r2SCAN run on PdIrMo2 (space group Pmm2, orthorhombic) finished: reflectance (450 nm) = 61 %, reflectance (550 nm) = 60 %, reflectance (633 nm) = 59 %, reflectance (650 nm) = 59 %
r2SCAN run on Cu3Pd2Eu (space group P6/mmm, hexagonal) finished: net magnetic moment = 1.1 μB per atom
r2SCAN run on Y3FeZn (space group C2/m) finished: nearest neighbours (Fe–Fe) = 2.38 Å, nearest neighbours (Zn–Zn) = 2.82 Å, nearest neighbours (Y–Fe) = 2.86 Å, nearest neighbours (Y–Zn) = 3.00 Å
MACE-MPA-0 (machine-learned potential) run on Al4N3P (space group P3m1, trigonal) finished: lowest optical phonon at the zone centre (negative if imaginary) = 106.4 cm⁻¹
MACE-MPA-0 (machine-learned potential) run on GaNiRuV (space group I-4m2, tetragonal) finished: shear modulus (Hill average) = 58.41 GPa, Young's modulus (Hill average) = 159.0 GPa, elastic constant C11 = 239.4 GPa, elastic constant C12 = 137.7 GPa, elastic constant C13 = 186.1 GPa, elastic constant C33 = 241.2 GPa
HSE06 run on Li4CaB10O20H4 (space group Pnc2, orthorhombic), Li-on-Ca antisite (remark: further charges may be stable) finished: transition level above valence band (0/-1) = 0.82 eV, transition level below conduction band (0/-1) = 6.04 eV
PBEsol run on BiSbIn2O6 (space group Pmn21), +2% uniaxial strain along [001] finished: volume = 14 Å³ per atom
r2SCAN+rVV10 run on RhHgKCl6 (space group P-31c, trigonal) finished: nearest neighbours (Rh–Cl) = 2.34 Å, nearest neighbours (Hg–Cl) = 2.68 Å, nearest neighbours (K–Cl) = 3.06 Å
r2SCAN run on ScRh6Ge4 (space group P-6m2) finished: volume = 15 Å³ per atom
r2SCAN+rVV10 run on NdSe2 (space group P21/c) finished: vibrational free energy (50 K) = 23 meV/atom, vibrational free energy (100 K) = 18 meV/atom, vibrational free energy (200 K) = -6 meV/atom, vibrational free energy (298 K) = -41 meV/atom, vibrational free energy (600 K) = -194 meV/atom, vibrational free energy (1000 K) = -455 meV/atom
r2SCAN+U+rVV10 run on Mn7As6O20H8 (space group R-3, rhombohedral) finished: exfoliation energy = 11.9 meV/Å²
r2SCAN+rVV10 run on amorphous Si0.45Al0.23Zn0.21Ba0.11Ox (remark: a learned potential made the glass) finished: density = 3.354 g/cm³, Young's modulus = 71.770 GPa, mean coordination of the cations = 4.472, mean bond length = 1.961 Å, formation energy = -2.860 eV/atom
r2SCAN run on Ca2Ir3O8 (space group C2/m) finished: volume = 13 Å³ per atom
r2SCAN run on MgY2Ca (space group P4/mmm, tetragonal) finished: width of hyperbolic range = 0.00 eV, mean interband ε2 from 800 to 2500 nm = 36
r2SCAN run on magnesium dimolybdate(100) surface (space group P21/c, monoclinic), terminated by O over O and Mo finished: filled surface states above valence top = 0.38 eV, tensile surface stress averaged over directions = -0.4 N/m
r2SCAN run on SrCaC2O6 (space group C2/c, monoclinic) finished: elastic constant (C46) = 5.8 GPa
r2SCAN run on Mg2STe (space group Pmn21, orthorhombic), under 1.5 GPa finished: calculated band gap = 2.5 eV
r2SCAN+rVV10 with HSE06 band edges run on copper(I) tetrathiomolybdate (space group P-42m, tetragonal), Cl at the S position finished: unpaired electrons (charge +1) = 0.00, unpaired electrons (charge 0) = 1
r2SCAN+U run on nickel orthotellurate (space group P21/c, monoclinic) finished: elastic constant (C46) = 0.0 GPa
r2SCAN with HSE06 band edges run on CuAuIn2S4 (space group Fmm2) (remark: only lower bounds) finished: n type limit below conduction band = 0.68 eV
r2SCAN with HSE06 band edges run on olivine magnesium orthosilicate, F at the O position, crystallographic site 8d, x/a = 0.16, y/b = 0.53, z/c = 0.28 finished: emission width at 300 K (hole capture at charge -1) = 0.90 eV
r2SCAN run on Hf2CaSrO6 (space group Pmc21, orthorhombic) finished: bulk modulus = 167 GPa
DD-RSH-CAM run on AlInTe3 (space group Cc, monoclinic), Te-on-In antisite (remark: further charges may be stable) finished: transition level above valence band (+2/+1) = 0.32 eV, transition level below conduction band (+2/+1) = 1.50 eV, transition level above valence band (+1/0) = 0.39 eV, transition level below conduction band (+1/0) = 1.44 eV, transition level above valence band (0/-1) = 0.59 eV, transition level below conduction band (0/-1) = 1.24 eV
DD-RSH-CAM run on 2H-WSe2 (space group P63/mmc), Sc on W's site (remark: further charges may be stable) finished: transition level above valence band (0/-1) = 0.48 eV, transition level below conduction band (0/-1) = 1.04 eV, transition level above valence band (-1/-2) = 0.91 eV, transition level below conduction band (-1/-2) = 0.60 eV